First-principles data

Q: What does r²SCAN give for Sc5TiN6 in No. 12?
A: The energy above the convex hull is 0.0 meV atom⁻¹, the crystal binding energy relative to isolated atoms is 6.61 eV atom⁻¹, the DOS at the Fermi level is 0.14 per eV per atom, the bare electronic specific heat coefficient γ is 4.1 mJ/(mol K²) and the crystal density is 4.50 g/cc.

Task: estimate the PBEsol+DMFT result for TiNiAl3 in No. 156.
Answer: linear specific heat coefficient γ 10.970 mJ/(mol K²)

Task: estimate the r²SCAN result for KVO2(SeO4)·3H2O in No. 4.
Answer: Cv (T = 50 K) 58 J/(mol K), Cv (T = 100 K) 126 J/(mol K), Cv (T = 200 K) 214 J/(mol K), Cv (T = 298 K) 266 J/(mol K), Cv (T = 600 K) 344 J/(mol K) and Cv (T = 1000 K) 383 J/(mol K)

Q: What does r²SCAN give for AuSn with Co substituted for 1 of the 10 Au atoms and Zn for 2 of the 10 Sn atoms?
A: The volume change on formation from the elements is 1.42 %, the enthalpy of formation from the elements is -0.1606 eV/atom and the energy with respect to the most stable combination of other phases is 0.0249 eV/atom.

Q: What does r²SCAN, harmonic give for La3AgGeS7 in P63 (element: Ag)?
A: The ratio of the frequencies just above and just below the lowest phonon gap in r2SCAN (1 for a gapless spectrum) is 1.22, the vibrational zero-point energy at the r²SCAN level is 34.9 meV atom⁻¹, the DFT (r2SCAN) vibrational entropy at T = 298 K is 388 J/(mol K), the mean vibration frequency of silver atoms with the r²SCAN meta-GGA is 106 cm^-1, the silver mean force constant ⟨F⟩ calculated with r2SCAN is 98 N/m and the RMS displacement of Ag along one axis at 0 K (r2SCAN) is 0.0439 Å.

Q: What does r²SCAN give for HfCo4B4 in No. 86?
A: The energy above the convex hull is 51 meV atom⁻¹, the crystal binding energy relative to isolated atoms is 5.99 eV atom⁻¹, the DOS at the Fermi level is 0.21 per eV per atom, the bare electronic specific heat coefficient γ is 4.32 mJ/(mol K²), the crystal density is 9.26 g/cc and the ΔE_f with SOC is -0.433 eV atom⁻¹.

Task: estimate the r²SCAN+U result for CoGaCrO4 in P4122.
Answer: entropy of lattice vibrations at 50 K 3.5 J/(mol K), entropy of lattice vibrations at 100 K 20.3 J/(mol K), entropy of lattice vibrations at 200 K 67.2 J/(mol K), entropy of lattice vibrations at 298 K 112.7 J/(mol K), entropy of lattice vibrations at 600 K 216.3 J/(mol K) and entropy of lattice vibrations at 1000 K 301.0 J/(mol K)

Q: What does r²SCAN give for La3Gd5O12 in No. 24?
A: The entropy of lattice vibrations at 50 K is 38 J/(mol K), the entropy of lattice vibrations at 100 K is 134 J/(mol K), the entropy of lattice vibrations at 200 K is 330 J/(mol K), the entropy of lattice vibrations at 298 K is 486 J/(mol K), the entropy of lattice vibrations at 600 K is 806 J/(mol K) and the entropy of lattice vibrations at 1000 K is 1052 J/(mol K).

Q: What does PBEsol+DMFT give for Mn2FeB2 in No. 127?
A: The linear specific heat coefficient γ is 62.60 mJ/(mol K²).

Q: What does r²SCAN give for Ba5Ir2O9 in No. 150?
A: The Cv (T = 50 K) is 93 J/(mol K), the Cv (T = 100 K) is 179 J/(mol K), the Cv (T = 200 K) is 286 J/(mol K), the Cv (T = 298 K) is 336 J/(mol K), the Cv (T = 600 K) is 381 J/(mol K) and the Cv (T = 1000 K) is 392 J/(mol K).

Task: estimate the r²SCAN+rVV10 result for NaSnN in No. 186.
Answer: entropy of lattice vibrations at 50 K 6.0 J/(mol K), entropy of lattice vibrations at 100 K 22.8 J/(mol K), entropy of lattice vibrations at 200 K 54.3 J/(mol K), entropy of lattice vibrations at 298 K 78.0 J/(mol K), entropy of lattice vibrations at 600 K 126.0 J/(mol K) and entropy of lattice vibrations at 1000 K 163.2 J/(mol K)

Task: estimate the r²SCAN result for Mg5Pd4Zn in No. 123.
Answer: energy above the convex hull 17 meV atom⁻¹, crystal binding energy relative to isolated atoms 3.24 eV atom⁻¹, DOS at the Fermi level 0.31 per eV per atom, bare electronic specific heat coefficient γ 7.3 mJ/(mol K²) and crystal density 6.36 g/cc

Q: What does PBEsol+DMFT give for Ti2PtAl3 in No. 65?
A: The linear specific heat coefficient γ is 13.044 mJ/(mol K²).

Task: estimate the PBEsol+DMFT result for C8H5NiS5 in No. 4 (under an applied pressure of 3 GPa).
Answer: linear specific heat coefficient γ 14.31 mJ/(mol K²)

Task: estimate the r²SCAN result for Ti2Rh5ZnB2 in P4/mbm.
Answer: energy above the convex hull 11 meV atom⁻¹, crystal binding energy relative to isolated atoms 5.80 eV atom⁻¹, DOS at the Fermi level 0.24 per eV per atom, bare electronic specific heat coefficient γ 5.6 mJ/(mol K²) and crystal density 9.28 g/cc

Q: What does r²SCAN give for Y4PtS2 in No. 63?
A: The energy above the convex hull is 13 meV atom⁻¹, the crystal binding energy relative to isolated atoms is 5.73 eV atom⁻¹, the DOS at the Fermi level is 0.47 per eV per atom, the bare electronic specific heat coefficient γ is 7.70 mJ/(mol K²), the crystal density is 6.12 g/cc and the ΔE_f with SOC is -1.716 eV atom⁻¹.

Task: estimate the PET-OMat, harmonic, on a structure that the potential relaxed and DFT didn't result for KCu2Cl4F in P-1.
Answer: ω_upper/ω_lower of the lowest phonon gap (MLIP, 1 if none) 1.04, E_ZP (ML potential) 29.9 meV atom⁻¹ and vibrational entropy at 298 K by a learned potential 304.8 J/(mol K)

Q: What does r²SCAN+rVV10 give for amorphous Te-Sb (20 at.% Sb, balance Te) (remark: a learned potential made the glass)?
A: The phonon entropy S_ph (T = 300 K) is 6.21 k_B per atom and the zero-point vibrational energy is 16.0 meV atom⁻¹.

Task: estimate the r²SCAN result for V2MnCo3Ga2 in Pn-3m.
Answer: energy above the convex hull 39 meV atom⁻¹, crystal binding energy relative to isolated atoms 4.33 eV atom⁻¹, DOS at the Fermi level 0.27 per eV per atom, bare electronic specific heat coefficient γ 5.12 mJ/(mol K²) and crystal density 8.27 g/cc

Task: estimate the r²SCAN+U+rVV10 result for CsVCl3 in No. 194.
Answer: Cv (T = 50 K) 45.0 J/(mol K), Cv (T = 100 K) 82.0 J/(mol K), Cv (T = 200 K) 109.5 J/(mol K), Cv (T = 298 K) 117.5 J/(mol K), Cv (T = 600 K) 123.0 J/(mol K) and Cv (T = 1000 K) 124.0 J/(mol K)

Q: What does PBEsol+DMFT give for Zr3Fe2Cu in No. 123?
A: The linear specific heat coefficient γ is 13.122 mJ/(mol K²).

Task: estimate the PBEsol+DMFT result for the (110) surface of Co2NiGa3 in P4/mmm (7.9 Å film).
Answer: linear specific heat coefficient γ 22.806 mJ/(mol K²)

Q: What does r²SCAN give for Ti2CoIr2CuIn2 in No. 115?
A: The energy above the convex hull is 54 meV atom⁻¹, the crystal binding energy relative to isolated atoms is 5.09 eV atom⁻¹, the DOS at the Fermi level is 0.55 per eV per atom, the bare electronic specific heat coefficient γ is 10.40 mJ/(mol K²), the crystal density is 11.28 g/cc and the ΔE_f with SOC is -0.452 eV atom⁻¹.

Q: What does r²SCAN give for RhPdSi2 in Pmc21?
A: The energy above the convex hull is 0.0 meV atom⁻¹, the crystal binding energy relative to isolated atoms is 5.43 eV atom⁻¹, the DOS at the Fermi level is 0.25 per eV per atom, the bare electronic specific heat coefficient γ is 2.32 mJ/(mol K²) and the crystal density is 7.74 g/cc.